DFT results

- Ba2H3Br in P-3m1: r2SCAN static bulk modulus B0 31 GPa, inverse compressibility at 0 K 29 GPa, inverse compressibility at 300 K 28 GPa, constant-pressure heat capacity at 300 K 108.6 J/(mol K), specific heat c at T = 300 K 0.303 J g⁻¹ K⁻¹
- BiF5 in I4/m: r²SCAN+rVV10 static bulk modulus B0 22 GPa, inverse compressibility at 0 K 20 GPa, inverse compressibility at 300 K 13 GPa, constant-pressure heat capacity at 300 K 132.0 J/(mol K), specific heat c at T = 300 K 0.434 J g⁻¹ K⁻¹